Simulation summary

hexagonal K3SmGa3B12S12I [P6322], r2SCAN-optimized structure
functional: DD-RSH-CAM
remark: 4f levels left out
calculated E_g (direct): 4.36 eV
observed: optical gap = 2.35 eV (diffuse reflectance)

tetragonal Sr2TaMoO6 [I4/m]
functional: r²SCAN
mean atomic spin moment of molybdenum including its induced spin density: 2.84 μB

SrGaPO [P63mc], electrons
functional: HSE06 with spin–orbit coupling
S at carrier concentration 1e+18 cm⁻³ and T = 300 K: -524 uV/K
S at carrier concentration 1e+19 cm⁻³ and T = 300 K: -329 uV/K
S at carrier concentration 1e+20 cm⁻³ and T = 300 K: -154 uV/K
S at carrier concentration 1e+21 cm⁻³ and T = 300 K: -42 uV/K

MoPdP2 [P63/mmc]
functional: r²SCAN
CIE 1976 lightness: 76
colour parameter a*: -1
color parameter b*: 3
metric chroma C*_ab: 4

tetragonal AgZn2GaO4 [I-42m]
functional: HSE06 with spin–orbit coupling
intrinsic thermopower at 900 K with a scattering rate proportional to the density of states: -834 uV/K

triclinic ZnAl2TeSe3 [P1]
functional: r²SCAN+rVV10
calculated direct band gap with SOC: 2.30 eV

monoclinic C6H4Au2Cl6N2S2 [C2/c]
functional: r²SCAN+rVV10
occupation n_1s per H atom: 0.6
H 1s-band center vs. VBM (occupied states): -6.80 eV
occupation n_3p per S atom: 3.6
S 3p-band center vs. VBM (occupied states): -3.65 eV
occupation n_3p per Cl atom: 5.4
Cl 3p-band center vs. VBM (occupied states): -1.86 eV

rhombohedral ordered Cd0.2Zn0.8Se [R3m]
functional: r²SCAN
modulus of elasticity in shear: 25.5 GPa
tensile modulus: 67.3 GPa
Poisson's coefficient ν: 0.32
volumetric mass density: 5.35 g cm⁻³
K: 61.3 GPa
universal elastic anisotropy index: 0.87

Ru2NiAl3 [P-3m1], +3% biaxial strain in the (0001) plane
functional: SevenNet-0 (machine-learned potential)
energy relative to the unstrained structure: 20.27 meV atom⁻¹
average in-plane stress (tensile positive): 8.173 GPa

Ga4SnSb2Se [I-42m], N on Sn's site, in the growth that favours it most
functional: r²SCAN+rVV10 with HSE06 band edges
formation energy in the +1 charge state with the Fermi level at the valence band maximum: 2.49 eV

monoclinic YCo4Ni8 [C2/m], neutral Co-on-Ni antisite defect (10-fold site), supercell size: 26 atoms, reference: pure elements
functional: HSE06
remark: doubtful: it includes the strain energy of another functional's geometry
E_form: 0.24 eV

orthorhombic Ni3PdSi4 (120) surface [Pmm2], Ni3PdSi4 termination above Ni3PdSi4
functional: r²SCAN
work function Φ: 4.79 eV

tetragonal NaLiTlBi (001) surface [P4/nmm]
functional: r²SCAN
specific surface energy: 0.43 J m⁻²

Ge0.18S0.82 glass
functional: r²SCAN+rVV10
remark: a learned potential made the glass; its conductivities tend to be high
Cahill-Pohl minimum thermal conductivity at 300 K: 0.31 W m⁻¹ K⁻¹
glass-limit thermal conductivity from Cahill's formula for T ≫ Θ_D: 0.31 W m⁻¹ K⁻¹
longitudinal acoustic (LA) sound velocity v_LA: 2.45 km s⁻¹
transverse sound velocity v_t: 1.34 km s⁻¹

tetragonal In2TeSe2 [I41md], In vacancy defect, Δμ at the growth limit of lowest defect ΔH_f
functional: r²SCAN+rVV10 with HSE06 band edges
formation energy in the +1 charge state with the Fermi level at the valence band maximum: 1.28 eV
formation energy in the -1 charge state with the Fermi level at the valence band maximum: 2.87 eV
formation energy in the -3 charge state with the Fermi level at the valence band maximum: 6.41 eV

cubic Na4AgCu3F12 [Im-3]
functional: r²SCAN+U
plasma frequency ω_p: 0.44 eV
√⟨v_F²⟩: 0.30 ×10⁵ m/s
ρ_0λ product: 81.9 ×10⁻¹⁶ Ω m²
degree of spin polarization of the current: 100 %

cubic ScHf3N4 [Pm-3m]
functional: r²SCAN
enthalpy of formation: -2.01 eV atom⁻¹

orthorhombic C5H5NO2 [P212121]
functional: r²SCAN+rVV10
EFG tensor eigenvalue V_zz for N: -4.42 ×10²¹ V/m²
N-site field-gradient asymmetry parameter: 0.58
absolute value of the nuclear quadrupole coupling constant of nitrogen: 2.18 MHz
highest nuclear quadrupole resonance frequency of nitrogen: 1.96 MHz

Cr (110) coating on TaN (10−10) (tungsten carbide type)
functional: r²SCAN+rVV10
ideal work of separation: 3.38 J m⁻²
work of adhesion (capped at twice the metal surface energy): 3.38 J m⁻²
θ_c: 85 deg
vertical distance across the interface: 1.78 Å

Rb3SbSe4 [I-43m]
functional: r²SCAN+rVV10 shifted to the HSE06 gap
linear absorption coefficient (direct transitions, 589 nm): 0.00 per μm
theoretical maximum power conversion efficiency of a 0.5 μm thick solar cell from direct absorption: 6.0 %

orthorhombic KCe2S6 [Immm]
functional: r²SCAN+rVV10
cerium site moment: 0.54 μB

tetragonal MnCoZnGa [I-42m]
functional: r²SCAN
mean Bader basin volume V_Bader of Mn: 11.7 Å^3
mean Bader basin volume V_Bader of Co: 13.1 Å^3
mean Bader basin volume V_Bader of Zn: 12.5 Å^3
mean Bader basin volume V_Bader of Ga: 14.1 Å^3

orthorhombic HfV2Al3In [Fmm2]
functional: PET-OMat-S (machine-learned potential)
VRH shear modulus G: 71.03 GPa
VRH Young's modulus: 177.7 GPa
maximum zone-centre vibrational frequency of the computational cell: 364.7 cm-1
mixing energy relative to HfV2In4 and HfV2Al4 in the I4/mmm structure: 26.68 meV atom⁻¹
Hill-averaged Poisson ratio: 0.251
longitudinal sound velocity v_l (polycrystalline): 5.630 km s⁻¹

trigonal CaFeTeO6 [P-31c]
functional: r²SCAN+U
energy above the hull (EAH): 34 meV atom⁻¹
volumetric mass density: 4.65 g cm⁻³
ΔH_f (incl. SOC): -1.812 eV atom⁻¹